Calculated properties

Q: What does the study of a defect (r2SCAN, along one configuration coordinate) give for an In_Ti center in Pb3TiO5 (space group P21)?
A: The width of the defect's emission band at half its height, at 300 K is 0.56 eV and the defect's Huang-Rhys factor is 15.8.